cubic ordered Mg0.25Zn0.75O (space group Pm-3m) by LDA (VWN) (remark: doubtful: it includes the strain energy of another functional's geometry) → ΔH_mix relative to MgO (Fm-3m) and ZnO (Fm-3m) -6.804 meV per atom